Simulation summary

With r²SCAN + spin-orbit coupling, we obtain for electrons in cristobalite-type BPO4 [I-4] a Seebeck coefficient at 600 K (doping 1e+18 per cm³) of -509 μV/K, a Seebeck coefficient at 600 K (doping 1e+19 per cm³) of -313 μV/K and a Seebeck coefficient at 600 K (doping 1e+20 per cm³) of -136 μV/K.

Calculations on InGaAl₂S₆ [C2/c] with r2SCAN yield a shear modulus of 15.2 GPa, a Young's modulus of 38.3 GPa, a Poisson ratio of 0.26, a density of 3.08 g/cm³, a hydrostatic bulk modulus of 22.9 GPa and a universal anisotropy index of 2.8.

With r²SCAN+rVV10, we obtain for the (001) facet of Ag₂CdSiSe₃S [Cm] (outermost layer a half-occupied layer of Ag, subsurface Se, from the bulk band edges) a surface ionization energy of 5.2 eV.

With r²SCAN+rVV10, we obtain for vacancy-ordered double perovskite Cs₂PdI₆ an absorption of a small sphere in water (400 to 700 nm) of 13 μm²/μm³ and an absorption of a small sphere in water (700 to 1350 nm) of 11 μm²/μm³.

Calculations on electron transport in NaGe₃P₃ [Pmc2₁] with HSE06 + spin-orbit coupling yield a Seebeck coefficient at 300 K (doping 1e+18 per cm³) of -371 μV/K, a Seebeck coefficient at 300 K (doping 1e+19 per cm³) of -184 μV/K, a Seebeck coefficient at 300 K (doping 1e+20 per cm³) of -60 μV/K and a Seebeck coefficient at 300 K (doping 1e+21 per cm³) of -72 μV/K.

Calculations on the (0001) surface of Cs3Nb2Cl9 [P63/mmc] (ending in Cs over 3 Cl, from the bulk band edges) with HSE06 yield a surface ionization energy of 4.6 eV.

Calculations on RbLi4NbO5 [P-1] with r2SCAN yield a field gradient Vzz (Rb) of -5.64 ×10²¹ V/m², a field gradient's asymmetry (Rb) of 0.65, a quadrupole coupling size (Rb) of 18.2 MHz, a highest NQR line (Rb) of 9.72 MHz, a field gradient Vzz (Nb) of 14.0 ×10²¹ V/m² and a field gradient's asymmetry (Nb) of 0.30.

Calculations on P63/mmc Hf(0001) on I4/mcm Ta2B(101) with r²SCAN+rVV10 yield a work of separation of 4.59 J/m², a shortest distance across of 2.42 Å and a contact potential of 0.831 eV.

With r2SCAN, we obtain for SrLaPd₄Sn₂ [P6̄m2] a bulk modulus of 65 GPa.

Calculations on ZrSn₃S₇Se [P3m1] with SCAN yield a mean electron effective mass of 0.57 electron masses.

With r2SCAN, we obtain for CuZn₃ [Pmmn] a plasma frequency of 8.96 eV, a rms Fermi velocity of 13.8 ×10⁵ m/s, a resistivity times mean free path of 8.68 ×10⁻¹⁶ Ω m², a lowest plasma frequency of 8.79 eV, a highest plasma frequency of 9.05 eV and a resistivity times mean free path along best axis of 8.52 ×10⁻¹⁶ Ω m².

Calculations on calcite-type scandium orthoborate with AMSET (on r²SCAN's bands) yield a mobility of electrons in the photodiode of 13.6 cm²/(V s) and a mobility of holes in the photodiode of 5.1 cm²/(V s).

Calculations on Mg₅Ga₆ [Cmmm] with r2SCAN yield a mean Bader charge (Mg) of 1.53 e and a mean Bader charge (Ga) of -1.28 e.

Calculations on La₂PtGe₃ [Imm2] with r2SCAN yield a lowest optical phonon at the zone centre (negative if imaginary) of 30.97 cm⁻¹.

Calculations on AlB2-type vanadium diboride [P6/mmm] with r²SCAN+rVV10 yield an isotropic shear modulus of 259 GPa, an isotropic Young's modulus of 604 GPa, an isotropic Poisson's ratio of 0.164, an elastic constant C11 of 725 GPa, an elastic constant C12 of 124 GPa and an elastic constant C13 of 127 GPa. When it is measured, the Young's modulus is 510 GPa.

Calculations on the (110) facet of Zr₃RuO [Cmcm] (12.6 Å thick) with PBEsol yield a work function of 3.3 eV.